First-principles data

| compound | symmetry | case | theory | force from third-order IFCs as % of that from second-order IFCs at classical thermal displacements | percent of heat-carrying phonon scattering due to four-phonon processes | coherences' conductivity κ_C as a percentage of total lattice thermal conductivity |
|---|---|---|---|---|---|---|
| MnGa2S4 | I-4 | at 600 K | r2SCAN meta-GGA | 26 | 17 | 2 |